Q: What does PET-OMat-S (machine-learned potential) give for Pb₂MnFeO₆ in P4/mmm, #123?
A: The cell volume (10 atoms) is 120.5 Å³ and the volume per atom is 12.05 Å³.

Q: What does hybrid DFT (HSE06) give for Zn4SiGeO8 in I-4?
A: The unit cell volume (28 atoms) is 332.2 Å³.

Task: estimate the DFT (r2SCAN) result for CuBS₂ in Pca2₁, #29.
Answer: volume of the conventional unit cell (Z = 8) 450.6 Å³

Task: estimate the r2SCAN+rVV10 result for NiHfTe₄ in P2/m, #10.
Answer: unit cell volume 156.9 Å³ and number of atoms in the cell 6

Q: What does PET-OMat-S (machine-learned potential) give for AlCu in P4/mmm, #123?
A: The volume of the unit cell is 82.86 Å³ and the number of formula units Z is 3.

Task: estimate the DFT (r2SCAN) result for PtCuSi in Pnma, #62.
Answer: volume of the unit cell (12 atoms) 172.4 Å³

Q: What does MACE-MPA-0 (machine-learned potential) give for HfZrO4 in Cmmm?
A: The cell volume (12 atoms) is 156.5 Å³ and the volume per atom is 13.04 Å³.

Task: estimate the r2SCAN+rVV10 result for Tl₂Ga₄O₉ in P6₃/mcm, #193.
Answer: unit cell volume (Z = 2) 341.7 Å³

Q: What does MACE-MPA-0 (machine-learned potential) give for RuCo₂IrSi₈ in Pmmm, #47?
A: The unit-cell volume (Z = 1) is 169.0 Å³.

Q: What does PET-OMat-S (machine-learned potential) give for Ti₆HfAl in P6̄m2, #187?
A: The cell volume V (Z = 1) is 142.3 Å³.

Q: What does rigid-ion Morse (force field) give for ordered Ge₀.₅Si₀.₅O₂ in P4̄2₁m, #113?
A: The volume of the conventional unit cell is 106.6 Å³, the number of atoms in the cell is 12 and the volume per atom is 8.881 Å³.

Q: What does DFT (PBEsol) give for Si₃Ge₃N₈ in C2, #5?
A: The unit cell volume is 292.1 Å³ and the number of formula units Z is 2.

Task: estimate the DFT (r2SCAN) result for HfTa3Si4 in Pmmm.
Answer: cell volume V (8 atoms) 127.8 Å³ and volume per atom 15.98 Å³

Q: What does DFT (r2SCAN) give for Ag₃CdF₇ in Cm, #8?
A: The cell volume V is 318.1 Å³ and the number of formula units Z is 2.

Q: What does DFT (r2SCAN) give for ThTaON₂ in Pnma, #62?
A: The unit cell volume (20 atoms) is 261.8 Å³ and the volume per atom is 13.09 Å³.

Task: estimate the r2SCAN+D3(BJ)-ATM result for BaAgBiS₃ in P2₁/m, #11.
Answer: unit cell volume 311.6 Å³ and number of formula units Z 2